First-principles data

Crystal & Symmetry & Case & Functional & Remark & Result \\
\hline
AgAl$_{6}$(101) surface & I4/mmm & 8.6 Å film & DFT-LDA & - & average DOS within approximately ±0.2 eV of the Fermi level 0.411 states/eV per atom \\
Zn$_{2}$Sn$_{2}$AsBiSb$_{2}$ & C2 & - & AM05 & - & average DOS within approximately ±0.2 eV of the Fermi level 0.037 states/eV per atom \\
Mo2TiTe6 & R-3 & - & mBEEF & - & average DOS within approximately ±0.2 eV of the Fermi level 0.419 states/eV per atom \\
3R-Nb$_{2}$CS$_{2}$ & - & -0.8% uniaxial strain along [11-20] & rev-vdW-DF2 & - & average DOS within approximately ±0.2 eV of the Fermi level 0.309 states/eV per atom; E$_{strained}$ − E$_{unstrained}$ 0.817 meV atom⁻¹; σ$_{uniaxial}$ (tensile > 0) -2.052 GPa \\
Ti$_{3}$Cu$_{2}$ & I4/mmm & on the lattice of Zr3Cu2 & HSE12s+SOC & - & average DOS within approximately ±0.2 eV of the Fermi level 0.958 states/eV per atom \\
TiPt2Se5Te & Cm & at 6 GPa & rVV10 & - & average DOS within approximately ±0.2 eV of the Fermi level 0.227 states/eV per atom \\
Mn$_{2}$AlZn & P4/mmm & - & DFT (PBEsol) & - & average DOS within approximately ±0.2 eV of the Fermi level 0.590 states/eV per atom; ⟨v$_{F}$⟩ 2.716 10⁵ m/s; DOS spin polarization near E$_{F}$ -57.87 %; maximum local spin moment 2.315 μ_B; MCA energy (positive for easy-axis anisotropy) -0.028 meV atom⁻¹; E$_{MCA}$/V (easy axis positive) -0.359 MJ/m³ \\
Lu$_{2}$AlSi$_{2}$ & Immm & - & WC & - & average DOS within approximately ±0.2 eV of the Fermi level 0.460 states/eV per atom \\
WRh$_{4}$ & I4/mmm & - & HSE06 hybrid DFT & - & average DOS within approximately ±0.2 eV of the Fermi level 0.607 states/eV per atom \\
In2GaTe3 & P-3m1 & -1% biaxial strain in the (0001) plane & SCAN & - & average DOS within approximately ±0.2 eV of the Fermi level 0.371 states/eV per atom \\
Pt$_{3}$Te$_{2}$ & R32 & - & DFT-LDA & - & average DOS within approximately ±0.2 eV of the Fermi level 0.313 states/eV per atom \\
Ti$_{3}$In$_{3}$Al$_{2}$(10$\bar{1}$0) surface & P$\bar{6}$2m & 6.4 Å film & HSE12s & - & average DOS within approximately ±0.2 eV of the Fermi level 0.626 states/eV per atom \\
Ta3V3Rh2 & R32 & (10-10) surface, 8.0 Å film & DFT (PBEsol) & - & average DOS within approximately ±0.2 eV of the Fermi level 1.220 states/eV per atom \\
BaRhGe$_{3}$ & I4mm & - & vdW-DF-C09 & - & average DOS within approximately ±0.2 eV of the Fermi level 0.383 states/eV per atom \\
Nb$_{5}$Ge & Cmmm & - & DFT (PBEsol) & - & average DOS within approximately ±0.2 eV of the Fermi level 0.844 states/eV per atom; polycrystalline shear modulus in the Voigt-Reuss-Hill approximation 36.30 GPa; Young's modulus (Voigt–Reuss–Hill average) 102.1 GPa; polarization-averaged intraband plasma energy 4.053 eV; direction-averaged resistivity scaling figure of merit (ρ$_{0λ}$) 11.80 10⁻¹⁶ Ω m²; Poisson's ratio (Voigt–Reuss–Hill average) 0.407 \\
Pd$_{3}$SeS$_{5}$ & R3 & - & DFT-LDA & - & average DOS within approximately ±0.2 eV of the Fermi level 0.336 states/eV per atom \\
CaPtAl & - & (100) slab, about 7 Å thick, with Sn for the outermost Al & HSE06 hybrid DFT & - & average DOS within approximately ±0.2 eV of the Fermi level 0.325 states/eV per atom \\
Sn$_{4}$Pb & I4/m & - & DFT (PBEsol) & doubtful & average DOS within approximately ±0.2 eV of the Fermi level 0.481 states/eV per atom \\
LaPdAuAg & R3m & - & DFT-LDA & - & average DOS within approximately ±0.2 eV of the Fermi level 0.406 states/eV per atom; ⟨v$_{F}$⟩ 5.473 10⁵ m/s \\
CuRh$_{3}$ & I4/mmm & - & r2SCAN meta-GGA & - & average DOS within approximately ±0.2 eV of the Fermi level 1.118 states/eV per atom; ⟨v$_{F}$⟩ 3.310 10⁵ m/s; polarization-averaged intraband plasma energy 5.766 eV; ab-plane unscreened plasma frequency 6.557 eV; c-axis Drude plasma frequency 3.710 eV; direction-averaged resistivity scaling figure of merit (ρ$_{0λ}$) 6.443 10⁻¹⁶ Ω m² \\
Y$_{2}$PtCd & Fm$\bar{3}$m & - & DFT (PBEsol) & - & average DOS within approximately ±0.2 eV of the Fermi level 0.551 states/eV per atom; ⟨v$_{F}$⟩ 4.707 10⁵ m/s; polycrystalline shear modulus in the Voigt-Reuss-Hill approximation 29.75 GPa; Young's modulus (Voigt–Reuss–Hill average) 80.54 GPa; elastic stiffness constant C$_{11}$ 128.4 GPa; elastic stiffness constant C$_{12}$ 73.38 GPa \\
Zr$_{3}$N & R$\bar{3}$c & - & r2SCAN meta-GGA & - & average DOS within approximately ±0.2 eV of the Fermi level 0.758 states/eV per atom \\
ScPt$_{2}$Ag & P4/mmm & - & r2SCAN-L & - & average DOS within approximately ±0.2 eV of the Fermi level 0.179 states/eV per atom; ⟨v$_{F}$⟩ 5.266 10⁵ m/s \\
BaSc$_{2}$As$_{2}$(101) surface & I4/mmm & 4.2 Å film & vdW-DF-cx & - & average DOS within approximately ±0.2 eV of the Fermi level 1.666 states/eV per atom \\
NpPd$_{2}$Si$_{2}$(100) surface & I4/mmm & 4.0 Å film & r2SCAN meta-GGA & not the ground state & average DOS within approximately ±0.2 eV of the Fermi level 0.754 states/eV per atom; DOS spin polarization near E$_{F}$ 6.31 %; maximum local spin moment 3.979 μ_B \\
Pt$_{3}$Pd & I4/mmm & -1.5% biaxial strain in the (001) plane & AM05 & - & average DOS within approximately ±0.2 eV of the Fermi level 1.780 states/eV per atom; ⟨v$_{F}$⟩ 3.358 10⁵ m/s; E$_{strained}$ − E$_{unstrained}$ 5.482 meV atom⁻¹; average in-plane stress (σ$_{xx}$ + σ$_{yy}$)/2 (tensile > 0) -4.207 GPa \\
TiTa$_{2}$Mo$_{3}$ & P4/mmm & - & r2SCAN meta-GGA & - & average DOS within approximately ±0.2 eV of the Fermi level 1.104 states/eV per atom \\
Ni$_{2}$CuSe$_{6}$ & C2/m & -1% uniaxial strain along [010] & r2SCAN meta-GGA & doubtful: it relaxed to a cell whose proportions differ from the given one's by over 8% & average DOS within approximately ±0.2 eV of the Fermi level 0.426 states/eV per atom; E$_{strained}$ − E$_{unstrained}$ 0.706 meV atom⁻¹; σ$_{uniaxial}$ (tensile > 0) -1.211 GPa \\
InBi & Pmmn & - & DFT-LDA & - & average DOS within approximately ±0.2 eV of the Fermi level 0.477 states/eV per atom; ⟨v$_{F}$⟩ 10.02 10⁵ m/s \\
W$_{5}$Co & Cmmm & -2.25% uniaxial strain along [100], other dimensions held & r2SCAN meta-GGA & - & average DOS within approximately ±0.2 eV of the Fermi level 0.516 states/eV per atom; DOS spin polarization near E$_{F}$ 6.08 %; maximum local spin moment 1.740 μ_B \\
Si$_{3}$Se$_{4}$ & C2/m & - & r2SCAN meta-GGA & - & average DOS within approximately ±0.2 eV of the Fermi level 0.291 states/eV per atom \\
MoPtGa & Cmmm & +2% uniaxial strain along [100] & DFT (PBEsol) & - & average DOS within approximately ±0.2 eV of the Fermi level 0.654 states/eV per atom; E$_{strained}$ − E$_{unstrained}$ 1.531 meV atom⁻¹; σ$_{uniaxial}$ (tensile > 0) 1.097 GPa \\